Simulation summary

With r2SCAN, we obtain for TiInBi (Ima2, #46) an average Bader charge of Ti of 0.98 e, an average Bader charge of In of -0.32 e and an average Bader charge of Bi of -0.66 e.

Calculations on hexagonal tantalum diboride (0001)/trigonal lanthanum oxyselenide (0001) with r2SCAN+rVV10 (remark: this method failed a lab check: work of separation) yield a work per unit area to separate the interface into two free surfaces of 1.84 J m⁻².